orthorhombic NbMoO5 (Amm2, No. 38) by r2SCAN (remark: another spin order may be lower) → magnetic moment 0.89 μB per formula unit
tetragonal Pb2TiO3 (P4mm, No. 99) by r²SCAN+U+rVV10 → total magnetic moment 0.00 μB/formula unit
cubic LuAcCd2 (Fm-3m, No. 225) by PBE → M_tot per f.u. 0.00 μB
full-Heusler Co2ZrGa (Fm-3m) by r2SCAN (remark: other calculations of this phase find no net moment) → total spin moment 1.01 μB/formula unit
orthorhombic HoSeF (Pnma, No. 62) by r²SCAN+rVV10 (remark: 4f moments left out) → M_tot per f.u. 0.00 μB
hexagonal TlScSe2 (P63/mmc, No. 194) by r2SCAN → total magnetization 0.00 μB per formula unit
monoclinic Na3InCl6 (P21/c, No. 14) by r²SCAN+rVV10 → net magnetic moment 0.00 μB per formula unit
BaFe2TiO6 (R3) by PBEsol → total spin moment 0.00 μB/formula unit
trigonal BaEuZn2O2Se2 (P3m1, No. 156) by r2SCAN → total magnetic moment 7.0 μB per formula unit
monoclinic AlRh7V8O32 (C2/m, No. 12) by r2SCAN → net moment 0.00 μB/formula unit
tetragonal BaO3 (P-421m, No. 113) by r2SCAN → total magnetic moment 0.00 μB per formula unit
tetragonal ZrIn2 (I41/amd, No. 141) by r2SCAN → magnetic moment per formula unit 0.00 μB
tetragonal MgMnGeO4 (P4122, No. 91) by r²SCAN+U → M_tot per f.u. 0.00 μB
Mg12As3N5 (Ia-3d) by r²SCAN+rVV10 → magnetic moment per formula unit 0.00 μB
cubic NaOCN (P213, No. 198) by PBE → magnetic moment 0.00 μB/formula unit
orthorhombic CrTi2HfN4 (Cmmm, No. 65) by r²SCAN+rVV10 (remark: another spin order may be lower) → total spin moment 1.71 μB per formula unit
Sc3NiPd2 (P4/mmm) by r2SCAN → magnetic moment 0.00 μB/formula unit
(C2H3N)2(Br2) (C2/m) by vdW-DF2 → magnetic moment 0.00 μB/formula unit
tetragonal TiCo2Pt (P4/mmm, No. 123) by r2SCAN → net moment 1.85 μB/formula unit
monoclinic Ca2CdO3 (C2/c, No. 15) by r2SCAN → total magnetic moment 0.00 μB/formula unit
tetragonal Ti3Co2Cu (P4/mmm, No. 123) by r2SCAN → net moment per formula unit 1.06 μB
orthorhombic CuZn2AlPo4 (Pmn21, No. 31) by r2SCAN → magnetic moment per formula unit 0.00 μB
orthorhombic Mn2FePt3 (Pmmm, No. 47) by PBE (remark: not the ground state) → magnetic moment per formula unit 11.18 μB
Zn6SbIO12 (R-3) by r²SCAN+rVV10 → net magnetic moment 0.00 μB/formula unit